CrCs2O4 in P-3m1, No. 164; DFT-PBE; magnetic moment: 0.0 μB/atom
NaOs3O9 in P4/mmm; DFT-r2SCAN; magnetic moment: 0.0 μB/atom
delafossite AgFeO2 in R-3m; DFT-r2SCAN; magnetic moment: 0.0 μB/atom
SbBr4Cl in C2/m; r2SCAN+D4; magnetic moment: 0.0 μB/atom